We ran HSE on Na<sub>2</sub>MnSnS<sub>4</sub> (I-4) and found that its cell volume is 415.6 Å³ and its number of formula units Z is 2.

We ran HISS+SOC on Ba6NaCd2In3 (Immm) and found that its unit cell volume is 958.4 Å³, its number of atoms in the cell is 24 and its volume per atom is 39.93 Å³.

We ran r²SCAN on Co8Al (I4/mmm) and found that its conventional cell volume is 199.4 Å³, its number of formula units Z is 2 and its volume per atom is 11.08 Å³.

We ran GGA-PBEsol on Sn<sub>3</sub>GeSe<sub>4</sub> (R3m) and found that its volume of the unit cell (hexagonal axes) is 619.7 Å³ and its number of atoms in the cell is 24.